Calculated properties

1. ScNi9Ge2 (P4/mmm, No. 123): r2SCAN electric field gradient (EFG) Vzz at scandium nuclei 0.75 ×10²¹ V/m², scandium electric field gradient (EFG) asymmetry parameter 0.00, absolute value of the nuclear quadrupole coupling constant of scandium 4.00 MHz, frequency of the uppermost Sc NQR line 0.857 MHz, electric field gradient (EFG) Vzz at germanium nuclei -0.02 ×10²¹ V/m²
2. Sr3Pd4In2 (C2/m, No. 12): r2SCAN electric field gradient (EFG) Vzz at indium nuclei 16.0 ×10²¹ V/m², indium electric field gradient (EFG) asymmetry parameter 0.14, absolute value of the nuclear quadrupole coupling constant of indium 299 MHz, frequency of the uppermost In NQR line 49.8 MHz
3. Cs3CuBr5 (I422): r2SCAN+U+rVV10 electric field gradient (EFG) Vzz at copper nuclei -17.5 ×10²¹ V/m², copper electric field gradient (EFG) asymmetry parameter 0.02, absolute value of the nuclear quadrupole coupling constant of copper 93.1 MHz, frequency of the uppermost Cu NQR line 46.6 MHz
4. FeAu2InO6 (C2/c, No. 15): r2SCAN+U electric field gradient (EFG) Vzz at iron nuclei 7.29 ×10²¹ V/m², iron electric field gradient (EFG) asymmetry parameter 0.15, electric field gradient (EFG) Vzz at indium nuclei 17.8 ×10²¹ V/m², indium electric field gradient (EFG) asymmetry parameter 0.43, absolute value of the nuclear quadrupole coupling constant of indium 332 MHz, frequency of the uppermost In NQR line 54.4 MHz
5. V2CuGa (Pmmm, No. 47): r2SCAN electric field gradient (EFG) Vzz at vanadium nuclei -0.50 ×10²¹ V/m², vanadium electric field gradient (EFG) asymmetry parameter 0.24, absolute value of the nuclear quadrupole coupling constant of vanadium 0.633 MHz, frequency of the uppermost V NQR line 0.135 MHz, electric field gradient (EFG) Vzz at copper nuclei -4.73 ×10²¹ V/m², copper electric field gradient (EFG) asymmetry parameter 0.50
6. Sr2Au6GeSi (Pmmn): r2SCAN electric field gradient (EFG) Vzz at strontium nuclei -2.52 ×10²¹ V/m², strontium electric field gradient (EFG) asymmetry parameter 0.18, absolute value of the nuclear quadrupole coupling constant of strontium 18.6 MHz, frequency of the uppermost Sr NQR line 3.09 MHz, electric field gradient (EFG) Vzz at germanium nuclei 3.85 ×10²¹ V/m², germanium electric field gradient (EFG) asymmetry parameter 0.75
7. Tl2Mn2SbSe6 (C2/m, No. 12): r2SCAN+rVV10 electric field gradient (EFG) Vzz at antimony nuclei -1.16 ×10²¹ V/m², antimony electric field gradient (EFG) asymmetry parameter 0.35, absolute value of the nuclear quadrupole coupling constant of antimony 15.2 MHz, frequency of the uppermost Sb NQR line 4.47 MHz
8. AgSnO(PO4) (C2/c, No. 15): r2SCAN electric field gradient (EFG) Vzz at silver nuclei -11.0 ×10²¹ V/m², silver electric field gradient (EFG) asymmetry parameter 0.70, electric field gradient (EFG) Vzz at tin nuclei -23.6 ×10²¹ V/m², tin electric field gradient (EFG) asymmetry parameter 0.42, electric field gradient (EFG) Vzz at phosphorus nuclei 0.66 ×10²¹ V/m², phosphorus electric field gradient (EFG) asymmetry parameter 0.89
9. Y3Fe6Co2Ni (R-3m, No. 166): r2SCAN electric field gradient (EFG) Vzz at nickel nuclei -2.23 ×10²¹ V/m², nickel electric field gradient (EFG) asymmetry parameter 0.00, absolute value of the nuclear quadrupole coupling constant of nickel 8.73 MHz, frequency of the uppermost Ni NQR line 4.36 MHz
10. RbCdUBr6 (P-31c, No. 163): r2SCAN+U electric field gradient (EFG) Vzz at rubidium nuclei -0.97 ×10²¹ V/m², rubidium electric field gradient (EFG) asymmetry parameter 0.00, absolute value of the nuclear quadrupole coupling constant of rubidium 3.13 MHz, frequency of the uppermost Rb NQR line 1.57 MHz, electric field gradient (EFG) Vzz at cadmium nuclei -0.73 ×10²¹ V/m², cadmium electric field gradient (EFG) asymmetry parameter 0.00
11. CaY5Se6 (C2/m, No. 12): r2SCAN electric field gradient (EFG) Vzz at calcium nuclei -0.22 ×10²¹ V/m², calcium electric field gradient (EFG) asymmetry parameter 0.09, absolute value of the nuclear quadrupole coupling constant of calcium 0.216 MHz, frequency of the uppermost Ca NQR line 0.046 MHz
12. Gd2YMg3AgAu2 (Amm2, No. 38): r2SCAN electric field gradient (EFG) Vzz at silver nuclei 2.57 ×10²¹ V/m², silver electric field gradient (EFG) asymmetry parameter 0.95
13. Th2N3H (P3m1): r2SCAN electric field gradient (EFG) Vzz at hydrogen nuclei 3.78 ×10²¹ V/m², hydrogen electric field gradient (EFG) asymmetry parameter 0.00, absolute value of the nuclear quadrupole coupling constant of hydrogen 0.261 MHz, frequency of the uppermost H NQR line 0.196 MHz
14. Pt2AgZn2 (P4/mbm): r2SCAN electric field gradient (EFG) Vzz at silver nuclei 6.84 ×10²¹ V/m², silver electric field gradient (EFG) asymmetry parameter 0.00, electric field gradient (EFG) Vzz at zinc nuclei -5.43 ×10²¹ V/m², zinc electric field gradient (EFG) asymmetry parameter 0.70, absolute value of the nuclear quadrupole coupling constant of zinc 16.0 MHz, frequency of the uppermost Zn NQR line 4.45 MHz
15. CaIr2Al2 (P4/mbm): r2SCAN electric field gradient (EFG) Vzz at calcium nuclei 6.66 ×10²¹ V/m², calcium electric field gradient (EFG) asymmetry parameter 0.00, absolute value of the nuclear quadrupole coupling constant of calcium 6.57 MHz, frequency of the uppermost Ca NQR line 1.41 MHz, electric field gradient (EFG) Vzz at aluminum nuclei -1.23 ×10²¹ V/m², aluminum electric field gradient (EFG) asymmetry parameter 0.06
16. V2FePtN (P4/mmm, No. 123): r2SCAN electric field gradient (EFG) Vzz at nitrogen nuclei 2.92 ×10²¹ V/m², nitrogen electric field gradient (EFG) asymmetry parameter 0.00, absolute value of the nuclear quadrupole coupling constant of nitrogen 1.44 MHz, frequency of the uppermost N NQR line 1.08 MHz
17. MnPd5Zn6 (Immm): r2SCAN electric field gradient (EFG) Vzz at manganese nuclei 4.57 ×10²¹ V/m², manganese electric field gradient (EFG) asymmetry parameter 0.37, absolute value of the nuclear quadrupole coupling constant of manganese 36.5 MHz, frequency of the uppermost Mn NQR line 10.7 MHz
18. CsTlAgCl4 (Cmcm, No. 63): r2SCAN+rVV10 electric field gradient (EFG) Vzz at silver nuclei -4.90 ×10²¹ V/m², silver electric field gradient (EFG) asymmetry parameter 0.01
19. Sc3TiCo4 (P4/mmm, No. 123): r2SCAN electric field gradient (EFG) Vzz at titanium nuclei 1.20 ×10²¹ V/m², titanium electric field gradient (EFG) asymmetry parameter 0.00, absolute value of the nuclear quadrupole coupling constant of titanium 7.15 MHz, frequency of the uppermost Ti NQR line 1.53 MHz
20. Cu8Zn2Al (C2/m, No. 12): r2SCAN electric field gradient (EFG) Vzz at zinc nuclei -0.86 ×10²¹ V/m², zinc electric field gradient (EFG) asymmetry parameter 0.08, absolute value of the nuclear quadrupole coupling constant of zinc 2.54 MHz, frequency of the uppermost Zn NQR line 0.761 MHz, electric field gradient (EFG) Vzz at aluminum nuclei 0.28 ×10²¹ V/m², aluminum electric field gradient (EFG) asymmetry parameter 0.20
21. Rb3CrH6 (Fm-3m, No. 225): r2SCAN electric field gradient (EFG) Vzz at chromium nuclei 0.00 ×10²¹ V/m², electric field gradient (EFG) Vzz at hydrogen nuclei 0.75 ×10²¹ V/m², hydrogen electric field gradient (EFG) asymmetry parameter 0.00, absolute value of the nuclear quadrupole coupling constant of hydrogen 0.052 MHz, frequency of the uppermost H NQR line 0.039 MHz
22. Ca6Ag2S (P2_1/c, No. 14): r2SCAN electric field gradient (EFG) Vzz at silver nuclei 3.82 ×10²¹ V/m², silver electric field gradient (EFG) asymmetry parameter 0.65, electric field gradient (EFG) Vzz at sulfur nuclei 0.89 ×10²¹ V/m², sulfur electric field gradient (EFG) asymmetry parameter 0.72, absolute value of the nuclear quadrupole coupling constant of sulfur 1.49 MHz, frequency of the uppermost S NQR line 0.804 MHz
23. Ba2VO4 (P21/c): r2SCAN+U electric field gradient (EFG) Vzz at vanadium nuclei -4.71 ×10²¹ V/m², vanadium electric field gradient (EFG) asymmetry parameter 0.34, absolute value of the nuclear quadrupole coupling constant of vanadium 5.92 MHz, frequency of the uppermost V NQR line 1.25 MHz
24. C10H2F4 (P2_1/c, No. 14): r2SCAN+rVV10 electric field gradient (EFG) Vzz at hydrogen nuclei 3.16 ×10²¹ V/m², hydrogen electric field gradient (EFG) asymmetry parameter 0.00, absolute value of the nuclear quadrupole coupling constant of hydrogen 0.218 MHz, frequency of the uppermost H NQR line 0.164 MHz
25. K2NaHgCl5 (Cmc2_1, No. 36): r2SCAN+rVV10 electric field gradient (EFG) Vzz at sodium nuclei -1.19 ×10²¹ V/m², sodium electric field gradient (EFG) asymmetry parameter 0.83, absolute value of the nuclear quadrupole coupling constant of sodium 2.99 MHz, frequency of the uppermost Na NQR line 1.66 MHz
26. Ag2NiF5 (Pbam, No. 55): r2SCAN+U electric field gradient (EFG) Vzz at silver nuclei -11.6 ×10²¹ V/m², silver electric field gradient (EFG) asymmetry parameter 0.20, electric field gradient (EFG) Vzz at nickel nuclei 0.66 ×10²¹ V/m², nickel electric field gradient (EFG) asymmetry parameter 0.80, absolute value of the nuclear quadrupole coupling constant of nickel 2.59 MHz, frequency of the uppermost Ni NQR line 1.43 MHz
27. CsUO3Cl (P2_1/m, No. 11): r2SCAN electric field gradient (EFG) Vzz at cesium nuclei -6.51 ×10²¹ V/m², cesium electric field gradient (EFG) asymmetry parameter 0.18, absolute value of the nuclear quadrupole coupling constant of cesium 0.540 MHz, frequency of the uppermost Cs NQR line 0.115 MHz, electric field gradient (EFG) Vzz at uranium nuclei 59.8 ×10²¹ V/m², uranium electric field gradient (EFG) asymmetry parameter 0.90
28. Mg2Co3Ga (P6_3/mmc, No. 194): r2SCAN electric field gradient (EFG) Vzz at magnesium nuclei -0.73 ×10²¹ V/m², magnesium electric field gradient (EFG) asymmetry parameter 0.00, absolute value of the nuclear quadrupole coupling constant of magnesium 3.53 MHz, frequency of the uppermost Mg NQR line 1.06 MHz, electric field gradient (EFG) Vzz at cobalt nuclei -0.23 ×10²¹ V/m², cobalt electric field gradient (EFG) asymmetry parameter 0.36
29. La2RuAg (Amm2, No. 38): r2SCAN electric field gradient (EFG) Vzz at ruthenium nuclei 4.78 ×10²¹ V/m², ruthenium electric field gradient (EFG) asymmetry parameter 0.97, absolute value of the nuclear quadrupole coupling constant of ruthenium 53.1 MHz, frequency of the uppermost Ru NQR line 14.1 MHz, electric field gradient (EFG) Vzz at silver nuclei 8.63 ×10²¹ V/m², silver electric field gradient (EFG) asymmetry parameter 0.61
30. Rb2Pu3TiO12 (R-3, No. 148): r2SCAN+U electric field gradient (EFG) Vzz at rubidium nuclei 0.16 ×10²¹ V/m², rubidium electric field gradient (EFG) asymmetry parameter 0.00, absolute value of the nuclear quadrupole coupling constant of rubidium 0.517 MHz, frequency of the uppermost Rb NQR line 0.258 MHz, electric field gradient (EFG) Vzz at titanium nuclei 0.77 ×10²¹ V/m², titanium electric field gradient (EFG) asymmetry parameter 0.00
31. Y6P3TeSe2 (C2/m, No. 12): r2SCAN electric field gradient (EFG) Vzz at tellurium nuclei -1.61 ×10²¹ V/m², tellurium electric field gradient (EFG) asymmetry parameter 0.82, electric field gradient (EFG) Vzz at selenium nuclei 1.60 ×10²¹ V/m², selenium electric field gradient (EFG) asymmetry parameter 0.52
32. YMnFeO5 (Pbam): r2SCAN+U electric field gradient (EFG) Vzz at iron nuclei 5.98 ×10²¹ V/m², iron electric field gradient (EFG) asymmetry parameter 0.03